Simulation summary

Crystal; Symmetry; System; Theory; Remark; Result
BaSr2LaIn4; R-3m; -; r2SCAN meta-GGA; -; ρ × λ (worst axis) 21.9 ×10⁻¹⁶ Ω m²
Cu2BeO3; P-4m2; -; r2SCAN+U; -; formation energy from the elements -1.53 eV/atom
Nb2Ru4Zn3; P-3m1; -; r2SCAN meta-GGA; -; "ε2^inter(0.5 eV) 25; ε2^inter(0.75 eV) 27; ε2^inter(1 eV) 38; ε2^inter(1.25 eV) 34; ε2^inter(1.5 eV) 29; ε2^inter(2 eV) 39"
Ru2Si; Fm-3m; -; TM; -; cell volume per atom 14.5 Å³ per atom
CoSb2F8; C2/m; -; r2SCAN+U+rVV10; -; "energy above the convex hull 108 meV atom⁻¹; mass density 4.13 g/cm3; formation energy with SOC -2.332 eV/atom"
apatite-type Sr5V3O12Br; -; evaluated at temperature T = 300 K; r2SCAN meta-GGA; -; frequency at 90% cumulative lattice thermal conductivity for 100 nm grains 187 cm⁻¹
LaPt2Ge2; P21/m; -; r2SCAN meta-GGA; -; "La-site Vzz 2.68 ×10²¹ V/m²; La quadrupolar asymmetry parameter ηQ 0.33; magnitude of e²qQ/h at the La site 13.3 MHz; highest nuclear quadrupole resonance frequency of lanthanum 2.83 MHz"
Ba4O3; R-3m; -; r2SCAN+rVV10; -; "average Bader charge of Ba 1.16 e; average Bader charge of O -1.48 e"
CrNi5Ir2; Pbam; -; r2SCAN meta-GGA; -; "Cr 3d electron count per atom (filled states) 5.0; EF-referenced center of mass of the occupied Cr 3d partial DOS -2.36 eV; Ni 3d electron count per atom (filled states) 8.8; EF-referenced center of mass of the occupied Ni 3d partial DOS -2.17 eV; Ir 5d electron count per atom (filled states) 8.0; EF-referenced center of mass of the occupied Ir 5d partial DOS -3.65 eV"
Mg5NpN5; C2/m; Mössbauer hyperfine parameters of 237Np; r2SCAN meta-GGA; -; Np Mössbauer isomer shift with respect to NpAl2 -55 mm/s
paralaurionite (lead hydroxychloride); -; V_O, at the defect's most favorable μ limit; r2SCAN+rVV10 with HSE06 band edges; further charges may be stable; defect formation energy E^f for a mid-gap Fermi level 1.72 eV
Cs7Ca2H11; I4/mmm; -; r2SCAN+rVV10; -; formation energy from the elements -0.42 eV/atom